DFT results

We ran r2SCAN+rVV10 on a random alloy of B0.875Al0.125N (P63/mmc) (remark: The cell didn't keep the structure that is given, since its atoms moved up to 1.1 Å from their sites, so its values are those of a distorted form) and found that its mean lengths of the given structures bonds (B–N) is 1.46 Å and its mean lengths of the given structures bonds (Al–N) is 1.78 Å.
When a disordered solid solution of Pd0.067B0.933N (P6_3/mmc, no. 194) is calculated with r2SCAN+rVV10 (remark: The cell didn't keep the structure that is given, since its atoms moved up to 1.4 Å from their sites and it was strained by 8%, so its values are those of a distorted form), the mean lengths of the given structures bonds (B–N) is 1.45 Å and the mean lengths of the given structures bonds (Pd–N) is 2.01 Å.